DFT results

crystal  symmetry  functional  remark  result
Co3Al2Ge2  R-3m, #166  r2SCAN meta-GGA  -  mass per unit volume 7.10 g/cm³; E_hull (compound itself excluded from the hull) 81 meV/atom; E_coh 4.41 eV per atom; N(EF) 0.23 per eV per atom
tungsten-aluminum-magnesium metallic glass (76 at.% W, 18 at.% Al and 6 at.% Mg)  -  r2SCAN meta-GGA  a learned potential made the glass  mass density ρm 14.843 g/cm³; ⟨CN⟩ 12.588; mean bond distance 2.859 Å; formation energy relative to the pure elements 0.312 eV per atom
V4ZnAl  P4/mmm, #123  r2SCAN meta-GGA  -  mass per unit volume 5.86 g/cm³; E_hull (compound itself excluded from the hull) 123 meV/atom; E_coh 4.04 eV per atom; N(EF) 0.54 per eV per atom
Ir2Te5  P-1, #2  r2SCAN+rVV10  -  mass per unit volume 9.97 g/cm³; E_hull (compound itself excluded from the hull) 27 meV/atom; E_coh 4.24 eV per atom; N(EF) 0.43 per eV per atom
SrGaSbO5  C2/c  r2SCAN meta-GGA  elastically unstable  mass per unit volume 5.56 g/cm³
NdTh  R-3m  r2SCAN+rVV10  -  mass per unit volume 9.51 g/cm³; E_hull (compound itself excluded from the hull) 48 meV/atom; N(EF) 1.35 per eV per atom
Ga(NO2)(NO3)4  I-4, #82  r2SCAN+rVV10  -  mass per unit volume 2.51 g/cm³
CaMgInZn3  I4/mmm, #139  r2SCAN meta-GGA  -  mass per unit volume 5.161 g/cm³; average nearest-neighbour interatomic distance 2.912 Å; a 4.876 Å; c 20.32 Å; mean bond length at the Mg site for 14-fold coordination 3.105 Å; mean bond length at the In site for 14-fold coordination 3.109 Å
Fe3CoN  Pm-3m  r2SCAN meta-GGA  -  mass per unit volume 7.45 g/cm³; E_hull (compound itself excluded from the hull) 137 meV/atom; E_coh 4.72 eV per atom; N(EF) 0.96 per eV per atom
amorphous Y66Ti23Si11 oxide  -  r2SCAN+rVV10  a learned potential made the glass  mass density ρm 4.698 g/cm³; elastic modulus (E) 109.336 GPa; average number of nearest neighbors per cation 6.060; mean bond distance 2.180 Å; formation energy relative to the pure elements -3.657 eV per atom
a-Al25.7Si9.6B4.8O49.7N10.2  -  r2SCAN+rVV10  a learned potential made the glass  mass density ρm 2.828 g/cm³; elastic modulus (E) 134 GPa; average number of nearest neighbors per cation 4.17; mean bond distance 1.751 Å; formation energy relative to the pure elements -2.69 eV per atom
FeGaGe2  P-3m1, #164  r2SCAN meta-GGA  -  mass per unit volume 6.00 g/cm³; E_hull (compound itself excluded from the hull) 30 meV/atom; E_coh 3.84 eV per atom; N(EF) 0.20 per eV per atom